Computed values

With r2SCAN+rVV10, we obtain for the (103) surface of MgSb2 (Immm) a surface energy of 0.4 J/m2. With r²SCAN, we obtain for the Ti4ON4 (100) surface (I4/m) a surface energy of 1.4 J/m2. Calculations on the Ti5Ta (10-10) surface (P-62m) (13.0 Å thick layer) with GGA-PBEsol yield a surface energy of 2.0 J/m2. With GGA-PBEsol, we obtain for the Ba4ScO4 (211) surface (I4/m) a surface energy of 0.4 J/m2. With r2SCAN+rVV10, we obtain for the (20-1) surface of Cs2GeSe3 (C2/m) (ending in Cs over Se) a surface energy of 0.3 J/m2. With r²SCAN, we obtain for the PbZr3O7 (100) surface (P21/m) (top layer O, then ZrO) a surface energy of 1.2 J/m2. With r²SCAN, we obtain for the ZrW7 (100) surface (P4/mmm) a surface energy of 3.1 J/m2. With r2SCAN+U, we obtain for the Ti3GeO8 (101) surface (C222) a surface energy of 0.8 J/m2. With r²SCAN, we obtain for the Cu2RhIrRe2S8 (001) surface (I-4) a surface energy of 0.9 J/m2. With r²SCAN, we obtain for the Sc3GaO6 (21-34) surface (R-3) a surface energy of 1.4 J/m2. With r2SCAN+rVV10, we obtain for the 2H-stannic sulfide (0001) surface (P-3m1) (top layer S, then Sn) a surface energy of 0.1 J/m2. Calculations on the Ca4Pd4Si3 (20-1) surface (C2/c) (top layer Ca, then Ca and Pd) with r²SCAN yield a surface energy of 1.2 J/m2. Calculations on the UMoC2 (001) surface (Pnma) (top layer C, then U) with r²SCAN yield a surface energy of 2.8 J/m2. Calculations on the Nb3As (321) surface (Pm-3n) with r²SCAN yield a surface energy of 2.0 J/m2. With r²SCAN, we obtain for the (31-3) surface of BaPt2Si2 (C2/c) (ending in BaPt2Si over 2 Si) a surface energy of 1.0 J/m2. With r²SCAN, we obtain for the hexagonal yttrium indate (21-30) surface (P63cm) a surface energy of 1.2 J/m2. Calculations on the Ti2V2C3 (010) surface (C2/m) (6.0 Å thick layer) with GGA-PBEsol yield a surface energy of 3.7 J/m2. With r²SCAN, we obtain for the (10-11) surface of Ca3Al2O6 (R3) (remark: may be polar) a surface energy of 1.5 J/m2. Calculations on the (110) surface of Sc3Zn3O (Fd-3m) with r²SCAN yield a surface energy of 1.6 J/m2. With r²SCAN, we obtain for the Sc3Ir2Co (010) surface (Cmmm) (13.4 Å thick layer) a surface energy of 2.0 J/m2. With r2SCAN+rVV10, we obtain for the ZnB2Se4 (010) surface (Pc) a surface energy of 0.4 J/m2. Calculations on the (10-17) surface of SrThAsP (R3m) with r2SCAN+rVV10 yield a surface energy of 1.0 J/m2. With r²SCAN, we obtain for the Ga3BN4 (10-1) surface (Cm) a surface energy of 1.6 J/m2. With r2SCAN+rVV10, we obtain for the Ag2HgGeTeS3 (001) surface (Cm) (remark: may be polar) a surface energy of 0.9 J/m2. With r²SCAN, we obtain for the magnesium tin nitride (120) surface (Pna21) a surface energy of 1.8 J/m2. With r2SCAN+rVV10, we obtain for the Co3GaSnS2 (0001) surface (R-3m) (spin polarization neglected) a surface energy of 1.0 J/m2. With r2SCAN+U, we obtain for the Sr4NiO6 (11-20) surface (R-3c) (top layer 2 Sr, then 2 O) a surface energy of 1.0 J/m2. With r²SCAN, we obtain for the GdRu2Al10 (010) surface (Cmcm) a surface energy of 1.5 J/m2. Calculations on the (101) surface of NiZnAl4 (P4/mmm) (no spin) with r²SCAN yield a surface energy of 1.4 J/m2. Calculations on the (011) surface of PaSc2Fe (Pnma) with r²SCAN yield a surface energy of 1.5 J/m2. With r2SCAN+rVV10, we obtain for the Cd5Al2Te8 (110) surface (I-4m2) a surface energy of 0.5 J/m2. Calculations on the ScHfOs2 (110) surface (Fm-3m) with GGA-PBEsol yield a surface energy of 2.6 J/m2.